OsTeSe (P213), element: Te; r2SCAN+rVV10, harmonic; edge wavenumber ratio ν_high/ν_low for the first gap in the r2SCAN lattice vibration spectrum (1 in the absence of a gap) 1.1; zero-point vibrational energy (ZPVE) from the r2SCAN meta-GGA 33.3 meV atom⁻¹; r²SCAN-calculated S_vib at 298 K 92.1 J/(mol K); average vibrational frequency of Te (r2SCAN) 176 1/cm; mean force constant of Te (r2SCAN) 251 N/m; single-axis r.m.s. atomic displacement √⟨u²⟩ of Te at T = 0 K (r2SCAN meta-GGA) 0.0291 Å
HfZrO4 (I-4m2, #119); r2SCAN, harmonic; edge wavenumber ratio ν_high/ν_low for the first gap in the r2SCAN lattice vibration spectrum (1 in the absence of a gap) 1.03; zero-point vibrational energy (ZPVE) from the r2SCAN meta-GGA 66.7 meV atom⁻¹; r²SCAN-calculated S_vib at 298 K 117.0 J/(mol K)